Calculated properties

Within DFT-HSE06, ordered Cd0.5Zn0.5S (P-4m2) is found to have a volume per atom of 22.6 A^3/atom.